Formula  Space group  Functional  N(E_F) [per eV per atom]
monoclinic Au3RhSn6  #14  r²SCAN  0.38
tetragonal Al4Fe5Nb  #123  r²SCAN  0.37
In  P4132  r²SCAN  0.40
tetragonal AlAu6Ge  #139  r²SCAN  0.29